* Ga6Se (No. 53): PET-MAD, harmonic, at constant volume, on a structure that the potential relaxed and DFT didn't constant-volume heat capacity C_V at 298 K (MLIP, harmonic approximation) 165.9 J/(mol K)
* Sc5Mg2Hf (No. 139): r²SCAN energy above the convex hull 22 meV atom⁻¹, cohesive energy per atom 3.74 eV atom⁻¹, density of states at the Fermi level 0.84 per eV per atom, γ_band 15.84 mJ/(mol K²), density 3.94 g cm⁻³, formation energy with SOC -0.001 eV atom⁻¹
* SrPt3In3 (No. 59): r²SCAN energy above the convex hull 12 meV atom⁻¹, cohesive energy per atom 4.47 eV atom⁻¹, density of states at the Fermi level 0.46 per eV per atom, γ_band 7.56 mJ/(mol K²), density 11.12 g cm⁻³, formation energy with SOC -0.717 eV atom⁻¹
* Y4Al5Si6 (No. 36): r²SCAN energy above the convex hull 84 meV atom⁻¹, cohesive energy per atom 4.62 eV atom⁻¹, density of states at the Fermi level 0.38 per eV per atom, γ_band 13.3 mJ/(mol K²), density 3.69 g cm⁻³
* KSr3(CO3)4 (No. 155): r²SCAN energy above the convex hull 83 meV atom⁻¹, cohesive energy per atom 5.70 eV atom⁻¹, density of states at the Fermi level 0.62 per eV per atom, γ_band 29.2 mJ/(mol K²), density 2.93 g cm⁻³
* Y3PdAg2 (No. 123): PBEsol+DMFT Sommerfeld parameter γ 11.310 mJ/(mol K²)
* MnHf3Se8 (No. 166): r2SCAN+rVV10 energy above the convex hull 50 meV atom⁻¹, cohesive energy per atom 5.04 eV atom⁻¹, density of states at the Fermi level 0.16 per eV per atom, γ_band 4.4 mJ/(mol K²), density 6.81 g cm⁻³, formation energy with SOC -1.281 eV atom⁻¹
* Cs2NaCrF6 (No. 166): r2SCAN+U vib. entropy (50 K) 39 J/(mol K), vib. entropy (100 K) 106 J/(mol K), vib. entropy (200 K) 219 J/(mol K), vib. entropy (298 K) 301 J/(mol K), vib. entropy (600 K) 464 J/(mol K), vib. entropy (1000 K) 588 J/(mol K)
* Ta2RuPd6 (No. 12): r²SCAN energy above the convex hull 73 meV atom⁻¹, cohesive energy per atom 5.56 eV atom⁻¹, density of states at the Fermi level 0.71 per eV per atom, γ_band 15.12 mJ/(mol K²), density 13.39 g cm⁻³, formation energy with SOC -0.355 eV atom⁻¹
* Yb4Ni2C5 (Pmm2): r²SCAN energy above the convex hull 51 meV atom⁻¹, cohesive energy per atom 5.33 eV atom⁻¹, density of states at the Fermi level 1.57 per eV per atom, γ_band 40.7 mJ/(mol K²), density 9.53 g cm⁻³
* CaCu2SiS2Se2 (No. 42): GGA-PBEsol (remark: doubtful: it relaxed to a cell whose proportions differ from the given one's by over 8%) lowest optical phonon frequency at Γ (imaginary shown as negative) 53.29 cm^-1, average high-frequency dielectric constant 7.636, α_V/3 (300 K) 10.75 10⁻⁶/K, Grüneisen parameter at room temperature 1.089, C_P(T = 300 K) 182.96 J/(mol K), entropy at 298.15 K 265.44 J/(mol K)
* La2Rh3PtSi4 (No. 115): r²SCAN energy above the convex hull 64 meV atom⁻¹, cohesive energy per atom 5.94 eV atom⁻¹, density of states at the Fermi level 0.54 per eV per atom, γ_band 12.7 mJ/(mol K²), density 8.40 g cm⁻³, formation energy with SOC -1.081 eV atom⁻¹
* La4Ge2Te (I-42d): r²SCAN energy above the convex hull 36 meV atom⁻¹, cohesive energy per atom 4.84 eV atom⁻¹, density of states at the Fermi level 0.84 per eV per atom, γ_band 13.86 mJ/(mol K²), density 6.44 g cm⁻³, formation energy with SOC -1.164 eV atom⁻¹
* Ta4GaSi (No. 124): r²SCAN energy above the convex hull 10 meV atom⁻¹, cohesive energy per atom 7.02 eV atom⁻¹, density of states at the Fermi level 0.54 per eV per atom, γ_band 7.56 mJ/(mol K²), density 13.88 g cm⁻³, formation energy with SOC -0.485 eV atom⁻¹
* SrAu3Ge3 (No. 11): r²SCAN energy above the convex hull 137 meV atom⁻¹, cohesive energy per atom 3.65 eV atom⁻¹, density of states at the Fermi level 0.29 per eV per atom, γ_band 4.83 mJ/(mol K²), density 9.02 g cm⁻³, formation energy with SOC -0.275 eV atom⁻¹
* V5Ni (No. 65): PBEsol+DMFT Sommerfeld parameter γ 22.764 mJ/(mol K²)